Calculated properties

## AlNSBr3 [P21/c, No. 14]
r²SCAN + spin-orbit coupling results
valence-band spin splitting: 0.00 meV
VB spin-splitting coefficient α: 0.00 eV Å
spin-orbit-induced spin splitting in the conduction band: 0.00 meV
spin-splitting strength α in the conduction band: 0.00 eV Å